{"compound": "BaSr₃In₂O₆Cl₂", "space_group": "No. 4", "method": "r2SCAN+rVV10", "cell volume V [Å³]": 492.5, "number of atoms in the cell": 28}
{"compound": "Na₂Pt(OH)₆", "space_group": "No. 147", "method": "r2SCAN+rVV10", "cell volume V (15 atoms) [Å³]": 130.5, "volume per atom [Å³]": 8.700}
{"compound": "Na₂O", "space_group": "No. 136", "method": "N12", "cell volume V (6 atoms) [Å³]": 98.08, "volume per atom [Å³]": 16.35}
{"compound": "CsMnBrCl₃", "space_group": "No. 146", "method": "r2SCAN+U+rVV10", "cell volume V (hexagonal axes, 54 atoms) [Å³]": 1649}
{"compound": "CaRuO3", "space_group": "Pnma", "method": "CHGNet 0.3.0 (machine-learned potential)", "cell volume V (Z = 4) [Å³]": 234.5}
{"compound": "LiNaO", "space_group": "No. 129", "method": "r²SCAN", "cell volume V [Å³]": 71.97, "number of atoms in the cell": 6}
{"compound": "BaMnSO", "space_group": "No. 11", "method": "PET-OMat-S (machine-learned potential)", "cell volume V [Å³]": 172.0, "number of atoms in the cell": 8}
{"compound": "K2PbInBr5", "space_group": "Cmc21", "method": "r2SCAN+rVV10", "cell volume V (Z = 4) [Å³]": 1360}
{"compound": "Cd₂AuZn₃", "space_group": "No. 166", "method": "PET-OMat-S (machine-learned potential)", "cell volume V (hexagonal axes) [Å³]": 320.8, "number of atoms in the cell": 18}
{"compound": "CuAl2", "space_group": "Immm", "method": "GGA-PBEsol", "cell volume V (Z = 2) [Å³]": 85.79}
{"compound": "Mg4CdO5", "space_group": "Immm", "method": "GGA-PBEsol", "cell volume V [Å³]": 203.9, "number of formula units Z": 2}
{"compound": "Ho4PS3", "space_group": "I4/mmm", "method": "r²SCAN", "cell volume V [Å³]": 335.0, "number of formula units Z": 2}
{"compound": "Ta₂Pt₃S₂Se₈", "space_group": "No. 12", "method": "rVV10", "cell volume V [Å³]": 663.8, "number of atoms in the cell": 30}
{"compound": "MnFe₂Ga₃", "space_group": "No. 65", "method": "r²SCAN", "cell volume V [Å³]": 158.9, "number of formula units Z": 2}
{"compound": "ZnGeSe", "space_group": "No. 156", "method": "r2SCAN+rVV10", "cell volume V [Å³]": 57.97, "number of formula units Z": 1}
{"compound": "MnFeAsO₆", "space_group": "No. 113", "method": "r²SCAN", "cell volume V [Å³]": 171.4, "number of atoms in the cell": 18}
{"compound": "ZrSiO₄", "space_group": "No. 216", "method": "r²SCAN", "cell volume V [Å³]": 560.5, "number of formula units Z": 4}
{"compound": "Cr₂MnZnF₈", "space_group": "No. 12", "method": "GGA-PBEsol", "remark": "not the ground state", "cell volume V (Z = 2) [Å³]": 301.2}
{"compound": "Cu₆GaGe", "space_group": "No. 25", "method": "r²SCAN", "cell volume V (8 atoms) [Å³]": 98.08}
{"compound": "LaFeGa₃", "space_group": "No. 107", "method": "PET-OMat-S (machine-learned potential)", "remark": "doubtful: it relaxed to a cell whose proportions differ from the given one's by over 8%", "cell volume V [Å³]": 195.9, "number of atoms in the cell": 10}
{"compound": "PbCaFeBiO6", "space_group": "F-43m", "method": "MACE-MPA-0 (machine-learned potential)", "cell volume V (Z = 4) [Å³]": 550.8, "volume per atom [Å³]": 13.77}
{"compound": "SnSi2O6", "space_group": "C2", "method": "CHGNet 0.3.0 (machine-learned potential)", "cell volume V (Z = 2) [Å³]": 283.3}
{"compound": "Ta₃Ni₄", "space_group": "No. 139", "method": "r²SCAN", "cell volume V (14 atoms) [Å³]": 191.4}
{"compound": "GaAl₂As₃", "space_group": "No. 31", "method": "GGA-PBEsol", "cell volume V [Å³]": 273.4, "number of formula units Z": 2}
{"compound": "Cs₂GeClBr₃", "space_group": "No. 71", "method": "HSE", "cell volume V [Å³]": 536.7, "number of formula units Z": 2}
{"compound": "Li₈GeO₆", "space_group": "No. 185", "method": "r²SCAN", "cell volume V (30 atoms) [Å³]": 276.9}
{"compound": "Pb2PtSeS2", "space_group": "C2/c", "method": "HSE", "cell volume V (Z = 4) [Å³]": 575.1}
{"compound": "MgBePb₂As₄", "space_group": "No. 82", "method": "GGA-PBEsol", "cell volume V (Z = 2) [Å³]": 413.6}
{"compound": "K₂LiCuO₂", "space_group": "No. 69", "method": "r²SCAN", "cell volume V [Å³]": 943.7, "number of formula units Z": 8, "volume per atom [Å³]": 19.66}
{"compound": "Fe₁₅Al₄Ge₄O₃₂", "space_group": "No. 146", "method": "r²SCAN", "cell volume V (hexagonal axes) [Å³]": 1713, "number of formula units Z": 3}
{"compound": "Fe3CoPdNi", "space_group": "Amm2", "method": "SevenNet-l3i5 (machine-learned potential)", "cell volume V (Z = 2) [Å³]": 147.2, "volume per atom [Å³]": 12.27}
{"compound": "TlAm2Cl6", "space_group": "P-31m", "method": "r2SCAN+rVV10", "cell volume V [Å³]": 296.1, "number of atoms in the cell": 9}